DFT results

Cu2Au2Ge (C2/m) | r2SCAN | cell volume (10 atoms): 151.3 Å³
KAg5Se (P-3) | r2SCAN+rVV10 | unit cell volume: 317.0 Å³ | number of formula units Z: 2 | volume per atom: 22.64 Å³
MoSn2 (I4/mcm) | PBEsol | unit cell volume: 243.9 Å³ | number of atoms in the cell: 12 | volume per atom: 20.33 Å³
CuSc7Zr4N12 (R-3m) | r2SCAN | cell volume (hexagonal axes): 859.7 Å³ | number of formula units Z: 3 | volume per atom: 11.94 Å³
NaLi3Be2F8 (Pmma) | r2SCAN | unit cell volume: 277.2 Å³ | number of formula units Z: 2
Zr6NiGe2 (P-62m) | r2SCAN | unit cell volume: 177.3 Å³ | number of formula units Z: 1
Nb4O5 (P4_2/nmc) | r2SCAN | conventional cell volume: 213.4 Å³ | number of formula units Z: 2
Li2TiWO6 (R3) | PET-OMat-S (machine-learned potential) | unit cell volume (hexagonal axes, 30 atoms): 328.8 Å³